First-principles data

1. Y2Co3Al9 in Cmcm: DFT-r2SCAN rigidity modulus 84.6 GPa, Young's modulus (Y) 206 GPa, Poisson's ratio σ 0.21, density 4.57 g/cm³, B 119 GPa, elastic anisotropy index Aᵁ 0.08
2. AlSb0.891P0.109 in F-43m, random alloy: DFT-HSE06 band gap from the valence band maximum to the conduction band edge at L 2.00 eV
3. TlNpSn₂Cl₈ in P1̄: r2SCAN+U spin splitting between the valence band edges 0.91 eV, spin splitting between the conduction band edges 0.16 eV
4. Zr₃Se₄ in P6₃/m: r2SCAN+rVV10 C_abs/V of a small sphere in water (400–700 nm) 19 μm²/μm³, C_abs/V of a small sphere in water (700–1350 nm) 12 μm²/μm³
5. NiZn₂ in Immm: DFT-r2SCAN absolute ratio of negative- to positive-Grüneisen mode contributions to thermal expansion at 300 K, calculated with r²SCAN 0.00 %, αV/3 at 300 K (r2SCAN, full QHA) 18.8 ppm/°C
6. Sc₅Se₅S₂ in C2/m: DFT-r2SCAN volume per atom 21.3 Å³/atom
7. BaSrRu₂O₈ in R3̄: DFT-r2SCAN E_hull 78 meV per atom, cohesive energy (E_coh) 5.00 eV atom⁻¹, density 4.72 g/cm³
8. indium monosulfide in R3m, Br_S, crystallographic site 3a located at 0, 0, 0.29: r2SCAN+rVV10 with HSE06 band edges charge-state transition level (+1/0) referenced to the VBM 1.62 eV, donor ionization energy (+1/0) 0.03 eV
9. pyrochlore tungsten(VI) oxide: r2SCAN+U density 5.72 g/cm³, formation energy ΔEcp relative to the most competing phases 46 meV per atom [measured: WO3 (P21/c): density 7.16 g/cm³]
10. Th₂NAsO in P3m1, under biaxial strain of +0.5% in the (0001) plane: DFT-PBEsol frequency of the lowest Γ-point optical mode (negative values denote imaginary frequencies) 92.61 1/cm
11. AgIn₂PSe₂ in I4̄m2, under biaxial strain of -1% in the (001) plane: DFT-r2SCAN frequency of the lowest Γ-point optical mode (negative values denote imaginary frequencies) 29.12 1/cm
12. Pd3CuAg2 in Cmmm: DFT-r2SCAN ⟨ε2^inter⟩ (800–2500 nm) 17
13. CsNb(PO4)2 in C2/m, electrons: r2SCAN+SOC thermoelectric power (TEP) at 300 K with doping of 1e+18 per cubic centimetre -604 μV K⁻¹, thermoelectric power (TEP) at 300 K with doping of 1e+19 per cubic centimetre -407 μV K⁻¹, thermoelectric power (TEP) at 300 K with doping of 1e+20 per cubic centimetre -217 μV K⁻¹, thermoelectric power (TEP) at 300 K with doping of 1e+21 per cubic centimetre -86 μV K⁻¹
14. V2RuPt in C2/m: r2SCAN+SOC orbital magnetic moment of vanadium with spins along the b axis 0.002 μ_B, orbital magnetic moment of ruthenium with spins along the b axis 0.004 μ_B, orbital magnetic moment of platinum with spins along the b axis 0.003 μ_B
15. CsPTeSe3 in C2/m: r2SCAN+rVV10 zz component of the Te electric-field-gradient tensor in its principal axis system -111 ×10²¹ V/m², asymmetry parameter η of the Te EFG tensor 0.24
16. SnGeSeS in Pmc2₁, (012) facet: r2SCAN+rVV10 surface energy σ 0.40 J/m^2
17. CsYZnSe3 in Cmcm, on the r2SCAN+rVV10 structure: G₀W₀@HSE06 calculated minimum direct band gap 4.03 eV [measured: band gap 2.29 eV (orthorhombic, single crystal, (001) face)]
18. Y₂Ag₃GeTe₆ in C2/m: r2SCAN+rVV10 ωp 2.14 eV, r.m.s. Fermi speed 3.74 ×10⁵ m/s, product of electrical resistivity ρ and carrier mean free path λ 45.0 ×10⁻¹⁶ Ω m², lowest free-carrier plasma energy 1.19 eV, largest intraband plasma frequency 2.51 eV, resistivity–mean free path product along the best axis 33.8 ×10⁻¹⁶ Ω m²
19. La₆InBi in P4/mmm: DFT-r2SCAN lanthanum 5d density of states at the Fermi energy per eV per lanthanum atom 1.25, lanthanum 4f density of states at the Fermi energy per eV per lanthanum atom 0.14, indium 5s density of states at the Fermi energy per eV per indium atom 0.017, indium 5p density of states at the Fermi energy per eV per indium atom 0.39, bismuth 6s density of states at the Fermi energy per eV per bismuth atom 0.015, bismuth 6p density of states at the Fermi energy per eV per bismuth atom 0.19
20. YMnCrO6 in P-31c: r2SCAN+U NN Cr–O separation 1.86 Å, NN Mn–O separation 1.88 Å, NN Y–O separation 2.29 Å
21. ScNiC2 in P4/nmm: DFT-r2SCAN mean Sc Bader volume 9.4 Å^3, mean Ni Bader volume 10.2 Å^3, mean C Bader volume 10.6 Å^3
22. SrIr₂Si₂ in P4/nmm: DFT-r2SCAN C_abs/V of a small sphere in water (400–700 nm) 20 μm²/μm³, C_abs/V of a small sphere in water (700–1350 nm) 5.9 μm²/μm³
23. Nb₂TaMo₆ in C2/m, uniaxial [100] strain of -4.5%, laterally clamped: PET-OMat-S (machine-learned potential) strain energy Es 38.89 meV per atom, applied uniaxial stress (σ > 0 for tension) -18.08 GPa
24. YF₃ (010) with a Mg (0001) overlayer: r2SCAN+rVV10 with HSE06 band edges n-type Schottky barrier 2.70 eV